DFT results

crystal  symmetry  method  electronic heat capacity coefficient [mJ/(mol K²)]
Fe2SnGe  Fm-3m  PBEsol+DMFT  5.420
Al1 V5  Cmmm  PBEsol+DMFT  19.782